r²SCAN+U predicts that quadruple perovskite PrCu₃Fe₄O₁₂ has a maximum atomic-sphere spin moment excluding 4f moments of 3.91 μ_B and a min E(other magnetic orders) − min E(altermagnetic orders) of -54 meV per magnetic atom.